First-principles data

- Li2CaIrCl8 [P-1]: HSE06 calculated smallest direct gap 1.55 eV